Simulation summary

At the r²SCAN level, ordered W<sub>0.5</sub>Mo<sub>0.5</sub> (Imma) shows a zz component of the W electric-field-gradient tensor in its principal axis system of -1.90 ×10²¹ V/m², an EFG asymmetry parameter η at the W site of 0.72, a zz component of the Mo electric-field-gradient tensor in its principal axis system of 0.89 ×10²¹ V/m², an EFG asymmetry parameter η at the Mo site of 0.78, a size of the Mo NMR quadrupolar coupling C<sub>Q</sub> of 0.472 MHz and a frequency of the uppermost Mo NQR line of 0.129 MHz.
According to r²SCAN, Ti<sub>6</sub>C<sub>4</sub>Sb (Cmcm) has a real part ε<sub>1</sub> of the complex permittivity for 633 nm light of 6.3 and an Im(ε) at 633 nm of 18.
According to r2SCAN with HSE06 band edges, the titanium vacancy in PbTiO<sub>3</sub> (C2/c) (4e (0, 0.7, 0.25)) has a ZPL (e⁻ capture at q = -1) of 2.42 eV and a d<sub>FC</sub> (electron capture, initial charge state -1) of 1.73 eV.
At the r2SCAN+rVV10 level, Cs<sub>2</sub>CrS<sub>3</sub> (Cmce) shows a saturation magnetic polarisation J<sub>s</sub> of 0.12 T.
At the r2SCAN+rVV10 with HSE06 band edges level, Pd(001) on bismite-structured Bi<sub>2</sub>O<sub>3</sub>(010) shows a Schottky barrier height for electrons of 1.67 eV.
According to r2SCAN+rVV10, ZnBeTe<sub>2</sub> (Pmc2<sub>1</sub>) (at a temperature of 300 K) has a cutoff frequency for 50% of the phonon heat transport of 41 cm⁻¹ and a cutoff frequency for 90% of the phonon heat transport of 91 cm⁻¹.
According to r²SCAN, LaB2O4Cl (P-1) (at 600 K) has a κ<sub>ph</sub> ∥ a of 5.3 W/mK, a LTC along the b-axis of 1.8 W/mK and a c-axis lattice thermal conductivity of 1.0 W/mK.
At the r²SCAN level, TlY2AgS4 (Cmcm) shows a formation energy relative to the convex hull of 33 meV/atom, an E<sub>coh</sub> of 4.74 eV per atom, a D<sub>calc</sub> of 5.30 g/cm^3 and a formation energy with SOC of -1.596 eV per atom.
According to r2SCAN+rVV10, V<sub>2</sub>MoO<sub>8</sub> (Cmm2) has a hole effective mass along the c axis of 1.0 m₀, a hole eff. mass (a direction) of 2.4 m₀ and a m<sub>h</sub>* along b of 47 m₀.
At the r²SCAN level, the (10-11) face of LaY<sub>2</sub>Cu<sub>2</sub>Al<sub>7</sub> (R-3m) (top layer Cu, then 2 Al) shows a work function of 4.34 eV.
At the r2SCAN with HSE06 band edges level, the largely disordered CrSr/ZrO<sub>2</sub> interface, with 2 O/nm² at the interface (remark: a learned potential made the glass; doubtful) shows a Schottky barrier height for holes of 4.416 eV.
According to r2SCAN+DMFT at 600 K with a fixed double counting, paramagnetic, Ti<sub>4</sub>SiC<sub>2</sub> (Cmcm) has a paramagnetic DMFT band gap of 0.0 eV, a m*/m<sub>DFT</sub> from DMFT of 1.13, a DMFT local moment μ<sub>loc</sub> (instantaneous) of 1.558 μ_B and a long-lived local magnetic moment (DMFT) of 0.10 μ_B.
According to r²SCAN, the (0001) face of Ca<sub>2</sub>MnIr<sub>3</sub> (R-3m) (top layer Ca, then 3 Ir) has a work function of 1.85 eV.
According to r²SCAN, NaTa(BO<sub>3</sub>)<sub>2</sub> (R-3) has a splitting of the top two valence bands of 0.21 eV.
According to r²SCAN, Ti<sub>2</sub>SiSb<sub>3</sub> (P-4m2) has an absorption cross section per unit volume of a small sphere in water from 400 to 700 nm of 8.2 μm²/μm³ and an absorption cross section per unit volume of a small sphere in water from 700 to 1350 nm of 2.5 μm²/μm³.
According to r2SCAN+rVV10 with HSE06 band edges, the hexagonal ThIr<sub>5</sub>(0001)/rhombohedral ZnTiO<sub>3</sub>(0001) interface (remark: this method failed a lab check: a barrier's change between two metals on one substrate) has a Schottky barrier height for electrons of 0.97 eV and a Schottky barrier height for holes of 3.80 eV.
According to r2SCAN+DMFT at 600 K with a fixed double counting, YVGe (I4/mmm) (double counting: fixed, bands: r2scan, kelvin: 600) has a magnetic-ion character at the poorer band edge in DMFT, set to 0 if gapless or if a wide band determines the gap of 0.00 %.
According to r2SCAN + SOC, VIrGa (Cmcm) has a MAE/V of 4.27 MJ/m³ and a magneto-crystalline anisotropy energy E<sub>MCA</sub> of 1.1 meV per magnetic atom.
At the GGA-PBEsol level, TiAu<sub>2</sub>Cu (P4mm) shows a net magnetization of 0.14 μB per atom.
According to r²SCAN, TaMoPt<sub>2</sub> (I4/mmm) has a net magnetization of 0.10 μB per atom.
At the r2SCAN+rVV10 level, Ni2WSe4 (I-42m) (at 600 K) shows a κ<sub>ph</sub> ∥ a of 2.2 W/mK, a LTC along the b-axis of 2.2 W/mK and a c-axis lattice thermal conductivity of 0.48 W/mK.
At the r2SCAN+rVV10 level, TlMnSbSe<sub>3</sub> (P2<sub>1</sub>/m) shows a net magnetization of 0.00 μB per atom.
At the r²SCAN level, RbNb<sub>2</sub>PS<sub>10</sub> (Pc) (at a temperature of 300 K) shows a median MFP of heat-carrying phonons of 2.9 nm, a median v<sub>g</sub> of heat-carrying phonons of 1.5 km/s and a median lifetime of heat-carrying phonons of 2.0 ps.
At the r²SCAN level, Sr<sub>2</sub>Pd<sub>2</sub>Ga<sub>3</sub> (C2/m) shows a volume of 22.1 Å³/atom.